Computed values

Within HSE06, of the electrons alone, at long wavelengths, CdZr2O5 in Cmcm is found to have a double refraction of 0.059 and a refractive index of 1.945.
Na2Sc(CO3)(PO4) in P21/m was studied in PBE0, of the electrons alone, at long wavelengths, where its double refraction equals 0.044 and its refractive index equals 1.535.